When orthorhombic dibarium silicate (Ba2SiO4) in Pnma, #62 is calculated with r²SCAN, the vibrational entropy (50 K) is 20.3 J/(mol K), the vibrational entropy (100 K) is 60.9 J/(mol K), the vibrational entropy (200 K) is 126.7 J/(mol K), the vibrational entropy (298 K) is 175.7 J/(mol K), the vibrational entropy (600 K) is 279.3 J/(mol K) and the vibrational entropy (1000 K) is 364.0 J/(mol K). Experimentally, it has a standard entropy of 176.1 J/(mol K) (298 K).
We ran a learned potential, harmonic, on a structure that the potential relaxed and DFT didn't on CsAuGe2Cl6 in Pa-3, #205 and found that its ratio of the lowest phonon gap's upper edge to its lower (1 if there is no gap) by a learned potential is 1.13, its zero-point energy by a learned potential is 28.6 meV per atom and its vibrational entropy at 298 K by a learned potential is 420 J/(mol K).
We ran harmonic phonons in HSE06 (as a correction to r2SCAN's) on SrSc2O4 in Pnma (element: Sr) and found that its ratio of the lowest phonon gap's upper edge to its lower (1 if there is no gap) by HSE06 is 1, its zero-point energy by HSE06 is 62.2 meV per atom, its vibrational entropy at 298 K by HSE06 is 130.2 J/(mol K), its harmonic heat capacity at 298 K by HSE06 is 138.6 J/(mol K), its mean frequency of Sr's vibrations by HSE06 is 157 cm⁻¹ and its mean force constant of Sr by HSE06 is 149 N/m.
When barium thulium oxide (BaTm2O4) in Pnma, #62 is calculated with r²SCAN, the isochoric heat capacity (50 K) is 32.2 J/(mol K), the isochoric heat capacity (100 K) is 73.5 J/(mol K), the isochoric heat capacity (200 K) is 125.3 J/(mol K), the isochoric heat capacity (298 K) is 147.7 J/(mol K), the isochoric heat capacity (600 K) is 166.6 J/(mol K) and the isochoric heat capacity (1000 K) is 171.5 J/(mol K).
When SrMgPdGa intermetallic in R3m, #160 is calculated with r²SCAN, the energy above hull is 70 meV/atom, the cohesive energy is 3.15 eV/atom, the states at Fermi level is 0.43 per eV per atom, the unenhanced Sommerfeld coefficient is 4.08 mJ/(mol K²) and the density is 4.82 g/cm³.
When the (110) surface of Cr3CN in Cmcm (5.3 Å film) is calculated with PBEsol+DMFT, the electronic heat capacity coefficient γ is 23.685 mJ/(mol K²).
We ran r²SCAN on Cu3Au13 intermetallic in Amm2, #38 and found that its energy above hull is 19 meV/atom, its cohesive energy is 3.52 eV/atom, its states at Fermi level is 0.27 per eV per atom, its unenhanced Sommerfeld coefficient is 10.2 mJ/(mol K²), its density is 17.28 g/cm³ and its formation energy with spin-orbit coupling is -0.012 eV/atom.
We ran PBEsol+DMFT on Zr3Ru2Pt intermetallic in P4/mmm, #123 and found that its electronic heat capacity coefficient γ is 10.344 mJ/(mol K²).
When DyPdGe in Imm2 is calculated with r²SCAN, the energy above hull is 0.0 meV/atom, the states at Fermi level is 0.36 per eV per atom, the unenhanced Sommerfeld coefficient is 2.58 mJ/(mol K²) and the density is 9.80 g/cm³.
When vanadium(II) sulfide (VS) in I4_1md, #109 (using the NbS cell parameters) is calculated with PBEsol+DMFT, the electronic heat capacity coefficient γ is 12.566 mJ/(mol K²).
When ordered MnAs0.75P0.25 in Pmm2, #25 is calculated with r²SCAN, the energy above hull is 17 meV/atom, the cohesive energy is 3.57 eV/atom, the states at Fermi level is 0.41 per eV per atom, the unenhanced Sommerfeld coefficient is 1.94 mJ/(mol K²) and the density is 5.90 g/cm³.
When Ru4IrCo intermetallic in P3m1, #156 (uniaxially strained by -0.8% along [11-20]) is calculated with PBEsol+DMFT, the electronic heat capacity coefficient γ is 24.282 mJ/(mol K²).
When palladium copper arsenide (Pd4Cu5As) in C2/m, #12 is calculated with r²SCAN, the energy above hull is 51 meV/atom, the cohesive energy is 4.02 eV/atom, the states at Fermi level is 0.33 per eV per atom, the unenhanced Sommerfeld coefficient is 7.9 mJ/(mol K²) and the density is 10.2 g/cm³.
When Pb3Mg3(TeO6)(PO4)2 in P321 is calculated with r²SCAN, the vibrational entropy (50 K) is 78 J/(mol K), the vibrational entropy (100 K) is 186 J/(mol K), the vibrational entropy (200 K) is 370 J/(mol K), the vibrational entropy (298 K) is 518 J/(mol K), the vibrational entropy (600 K) is 846 J/(mol K) and the vibrational entropy (1000 K) is 1118 J/(mol K).
When SrGd2O4 in Pnma is calculated with a learned potential, harmonic, at constant volume, without any electrons' part, on a structure that the potential relaxed and DFT didn't, the harmonic heat capacity at 298 K by a learned potential is 149.1 J/(mol K).
When Hf2ZrMo in P4/mmm is calculated with r²SCAN, the energy above hull is 99 meV/atom, the cohesive energy is 5.99 eV/atom, the states at Fermi level is 1.49 per eV per atom, the unenhanced Sommerfeld coefficient is 14.04 mJ/(mol K²), the density is 10.98 g/cm³ and the formation energy with spin-orbit coupling is 0.021 eV/atom.
When niobium nitride (Nb3N2) in R-3c, #167 is calculated with PBEsol+DMFT, the electronic heat capacity coefficient γ is 6.680 mJ/(mol K²).
We ran r²SCAN on MgPd12Pt3 intermetallic in P4/mmm, #123 and found that its energy above hull is 26 meV/atom, its cohesive energy is 4.38 eV/atom, its states at Fermi level is 1.43 per eV per atom, its unenhanced Sommerfeld coefficient is 54.1 mJ/(mol K²), its density is 13.02 g/cm³ and its formation energy with spin-orbit coupling is -0.140 eV/atom.
When Sc2Mn2Ge2C in C2/m, #12 is calculated with r²SCAN, the energy above hull is 37 meV/atom, the cohesive energy is 4.84 eV/atom, the states at Fermi level is 0.43 per eV per atom, the unenhanced Sommerfeld coefficient is 7.07 mJ/(mol K²) and the density is 5.54 g/cm³.
When yttrium copper arsenide (Y4Cu5As8) in Amm2, #38 is calculated with r²SCAN, the energy above hull is 42 meV/atom, the cohesive energy is 4.30 eV/atom, the states at Fermi level is 0.13 per eV per atom, the unenhanced Sommerfeld coefficient is 5.3 mJ/(mol K²) and the density is 6.79 g/cm³.
When Ag2CdSiTe4 in I-42m, #121 is calculated with GGA-PBEsol, the lowest optical phonon at the zone centre (negative if imaginary) is 27.83 cm⁻¹, the mean linear thermal expansion coefficient at 300 K is 5.331 10⁻⁶/K, the mean Grüneisen parameter at 300 K is 0.595, the heat capacity at constant pressure at 300 K is 191.76 J/(mol K) and the entropy at 298.15 K is 358.48 J/(mol K).
When Zr2Ni2AlBi in I-42d is calculated with r²SCAN, the vibrational entropy (50 K) is 13.2 J/(mol K), the vibrational entropy (100 K) is 53.4 J/(mol K), the vibrational entropy (200 K) is 129.0 J/(mol K), the vibrational entropy (298 K) is 182.4 J/(mol K), the vibrational entropy (600 K) is 283.2 J/(mol K) and the vibrational entropy (1000 K) is 358.8 J/(mol K).
We ran PET-OMAD-S (machine-learned potential) on HfZr2GeO8 in C2/m, #12 and found that its lowest optical phonon at the zone centre (negative if imaginary) is 78.96 cm⁻¹, its mean linear thermal expansion coefficient at 300 K is 4.963 10⁻⁶/K, its mean Grüneisen parameter at 300 K is 1.111, its heat capacity at constant pressure at 300 K is 231.6 J/(mol K) and its entropy at 298.15 K is 225.4 J/(mol K).
When lithium calcium hafnium fluoride (Li2CaHfF8) in I-4, #82 is calculated with r²SCAN, the isochoric heat capacity (50 K) is 34 J/(mol K), the isochoric heat capacity (100 K) is 98 J/(mol K), the isochoric heat capacity (200 K) is 200 J/(mol K), the isochoric heat capacity (298 K) is 246 J/(mol K), the isochoric heat capacity (600 K) is 284 J/(mol K) and the isochoric heat capacity (1000 K) is 294 J/(mol K).
We ran PBEsol+DMFT on the (010) surface of Ta10Nb3 in P-1 (10.8 Å film) and found that its electronic heat capacity coefficient γ is 38.53 mJ/(mol K²).
When yttrium vanadate (YVO4) in I4_1/amd, #141 is calculated with r²SCAN, the mean linear thermal expansion coefficient at 300 K is 3.834 10⁻⁶/K, the mean Grüneisen parameter at 300 K is 0.691, the heat capacity at constant pressure at 300 K is 110.76 J/(mol K) and the entropy at 298.15 K is 113.04 J/(mol K). In the lab, it shows a linear thermal expansion coefficient of 7.3 10⁻⁶/K and a heat capacity of 115 J/(mol K) (zircon, 298 K).
When Ni8Cu2Au intermetallic in C2/m, #12 is calculated with PBEsol+DMFT, the electronic heat capacity coefficient γ is 168.5 mJ/(mol K²).
We ran r²SCAN on Y4InGa12 intermetallic in Im-3m, #229 and found that its energy above hull is 47 meV/atom, its cohesive energy is 3.62 eV/atom, its states at Fermi level is 0.44 per eV per atom, its unenhanced Sommerfeld coefficient is 17.5 mJ/(mol K²) and its density is 6.49 g/cm³.
We ran r²SCAN on MgTaNi14 intermetallic in P4/mmm, #123 and found that its energy above hull is 43 meV/atom, its cohesive energy is 4.75 eV/atom, its states at Fermi level is 0.91 per eV per atom, its unenhanced Sommerfeld coefficient is 34.4 mJ/(mol K²), its density is 9.52 g/cm³ and its formation energy with spin-orbit coupling is -0.076 eV/atom.
We ran r²SCAN on Y3Cu2Au4 intermetallic in C2/m, #12 and found that its energy above hull is 56 meV/atom, its cohesive energy is 4.45 eV/atom, its states at Fermi level is 0.55 per eV per atom, its unenhanced Sommerfeld coefficient is 11.79 mJ/(mol K²), its density is 10.61 g/cm³ and its formation energy with spin-orbit coupling is -0.713 eV/atom.
We ran PBEsol+DMFT on PtNi2Cu3 intermetallic in Cm, #8 and found that its electronic heat capacity coefficient γ is 19.536 mJ/(mol K²).
When AuSnF in C2 is calculated with r²SCAN, the energy above hull is 70 meV/atom, the cohesive energy is 3.70 eV/atom, the states at Fermi level is 0.20 per eV per atom, the unenhanced Sommerfeld coefficient is 1.41 mJ/(mol K²), the density is 9.43 g/cm³ and the formation energy with spin-orbit coupling is -1.175 eV/atom.